DFT results

## Ni5Rh2Pd2 (space group P-1)
DFT-r2SCAN results
electron occupation of the 3d subshell per nickel atom: 8.7
DOS-weighted average of E − E_F over occupied Ni 3d states: -2.15 eV
electron occupation of the 4d subshell per rhodium atom: 8.3
DOS-weighted average of E − E_F over occupied Rh 4d states: -3.02 eV
electron occupation of the 4d subshell per palladium atom: 9.3
DOS-weighted average of E − E_F over occupied Pd 4d states: -3.43 eV

## La4Ge2Sb (space group I-42d)
DFT-r2SCAN results
G-modulus: 27.1 GPa
Young's modulus: 69.2 GPa
Poisson's ratio σ: 0.28
theoretical density: 6.35 g cm⁻³
bulk modulus of elasticity: 51.2 GPa
universal anisotropy index A^U: 0.18